Computed values

## BaTiOF4 (space group Pbcm), at 300 K
r2SCAN meta-GGA results
3rd-order/2nd-order force ratio in percent for thermal displacements with classical statistics: 18
four-phonon percentage of the total scattering rate of heat-carrying phonons: 13
percentage of lattice thermal conductivity from wave-like tunnelling: 23

## CoGeTeO6 (space group P-31c), at 600 K
r²SCAN+U results
3rd-order/2nd-order force ratio in percent for thermal displacements with classical statistics: 16
four-phonon percentage of the total scattering rate of heat-carrying phonons: 8
percentage of lattice thermal conductivity from wave-like tunnelling: 7

## Na3GaS3 (space group P21/c), at 300 K
r2SCAN meta-GGA results
3rd-order/2nd-order force ratio in percent for thermal displacements with classical statistics: 22
four-phonon percentage of the total scattering rate of heat-carrying phonons: 24
percentage of lattice thermal conductivity from wave-like tunnelling: 46

## ordered Hg0.5Zn0.5Te (space group P-4m2), calculated at 300 K
r²SCAN+rVV10 results
3rd-order/2nd-order force ratio in percent for thermal displacements with classical statistics: 23
four-phonon percentage of the total scattering rate of heat-carrying phonons: 32
percentage of lattice thermal conductivity from wave-like tunnelling: 5

## face-centered cubic nickel, calculated at 300 K
r2SCAN meta-GGA results
3rd-order/2nd-order force ratio in percent for thermal displacements with classical statistics: 16
four-phonon percentage of the total scattering rate of heat-carrying phonons: 16
percentage of lattice thermal conductivity from wave-like tunnelling: 0.00

## monoclinic CaGe2O5, calculated at 300 K
r2SCAN meta-GGA results
3rd-order/2nd-order force ratio in percent for thermal displacements with classical statistics: 14
four-phonon percentage of the total scattering rate of heat-carrying phonons: 6
percentage of lattice thermal conductivity from wave-like tunnelling: 8

## MnPt3Se8 (space group R-3m), at 300 K
r²SCAN+rVV10 results
3rd-order/2nd-order force ratio in percent for thermal displacements with classical statistics: 16
four-phonon percentage of the total scattering rate of heat-carrying phonons: 5
percentage of lattice thermal conductivity from wave-like tunnelling: 0.00

## Gd2Si2O7 (space group Pnma), at 300 K
r2SCAN meta-GGA results
3rd-order/2nd-order force ratio in percent for thermal displacements with classical statistics: 14
four-phonon percentage of the total scattering rate of heat-carrying phonons: 4
percentage of lattice thermal conductivity from wave-like tunnelling: 7

## CaMn2Bi2 (space group P21/m), calculated at 300 K
r2SCAN meta-GGA results
3rd-order/2nd-order force ratio in percent for thermal displacements with classical statistics: 24
four-phonon percentage of the total scattering rate of heat-carrying phonons: 18
percentage of lattice thermal conductivity from wave-like tunnelling: 9

## CrB-type YSi (space group Cmcm), at 300 K
r2SCAN meta-GGA results
3rd-order/2nd-order force ratio in percent for thermal displacements with classical statistics: 15
four-phonon percentage of the total scattering rate of heat-carrying phonons: 3
percentage of lattice thermal conductivity from wave-like tunnelling: 0.00

## strontium orthostannate (space group P42/ncm), calculated at 300 K
r2SCAN meta-GGA results
3rd-order/2nd-order force ratio in percent for thermal displacements with classical statistics: 15
four-phonon percentage of the total scattering rate of heat-carrying phonons: 13
percentage of lattice thermal conductivity from wave-like tunnelling: 23

## orthorhombic perovskite NaCoF3, calculated at 300 K
r²SCAN+U results
3rd-order/2nd-order force ratio in percent for thermal displacements with classical statistics: 25
four-phonon percentage of the total scattering rate of heat-carrying phonons: 21
percentage of lattice thermal conductivity from wave-like tunnelling: 30